First-principles data

SG4 predicts that orthorhombic Hf2Ti2MoIr3 (F222, no. 22) (remark: doubtful: it includes the strain energy of another functional's geometry) has an enthalpy of mixing ΔH_mix from the I4/mmm end members Ti4MoIr3 and Hf4MoIr3 of 34.79 meV/atom.